chalcopyrite magnesium silicon diphosphide by DFT-r2SCAN → hole Fröhlich polaron binding energy 18 meV, electron Fröhlich polaron binding energy 16 meV